Calculated properties

tetragonal Ba₂Cd₄P₂SbAs (I4mm) by LAK → hole eff. mass (directional harmonic avg.) 0.357 m_0